formula  space group  functional  result
delafossite CuLaO2  R-3m  vdW-DF-cx  unit cell volume (hexagonal axes) 217.1 Å³; number of formula units Z 3
NiGeSi2O7  P1, #1  r²SCAN+U  volume of the conventional unit cell (Z = 1) 112.1 Å³